Simulation summary

Q: What does G0W0@r²SCAN give for spinel Co$_{3}$O$_{4}$ (start: r²SCAN)?
A: The QP gap E$_{g}$ from r2SCAN-based G0W0 is 1.92 eV, the smallest same-spin direct gap from G0W0 on top of r²SCAN is 1.95 eV, the spin splitting of the conduction band edge (r2SCAN+G0W0) is 0.00 eV and the energy separation between the spin-up and spin-down valence band maxima in single-shot GW starting from r2SCAN is 0.00 eV.